Computed values

## triclinic CeHf3O8 in P1
DFT (r2SCAN) results
fixed-lattice dE_CBM/dT at 300 K: 0.00 meV/K
zero-point renormalization of the conduction band minimum at fixed lattice parameters: -542 meV
fixed-lattice ΔE_CBM(300 K): -550 meV

## MgZn3Se4 in P-43m
DFT (r2SCAN) results
fixed-lattice dE_CBM/dT at 300 K: -0.20 meV/K
zero-point renormalization of the conduction band minimum at fixed lattice parameters: -31 meV
fixed-lattice ΔE_CBM(300 K): -76 meV

## beta-AgGaO2
DFT (r2SCAN) results
remark: By 300 K the gap moves by over half of itself, which is too much for a theory of second order
fixed-lattice dE_CBM/dT at 300 K: 0.00 meV/K
zero-point renormalization of the conduction band minimum at fixed lattice parameters: -53 meV
fixed-lattice ΔE_CBM(300 K): -43 meV

## rhombohedral CdCN2 in R-3m
DFT (r2SCAN) results
fixed-lattice dE_CBM/dT at 300 K: -0.58 meV/K
zero-point renormalization of the conduction band minimum at fixed lattice parameters: -221 meV
fixed-lattice ΔE_CBM(300 K): -320 meV